Calculated properties

## Rh5Zn (C2/m)
r²SCAN results
ρλ product along the least favorable axis: 9.79 ×10⁻¹⁶ Ω m²